DFT results

HNiTe2 (Pmn2_1) by r2SCAN+rVV10 (remark: doubtful) → Im(ñ) at 589 nm 2.581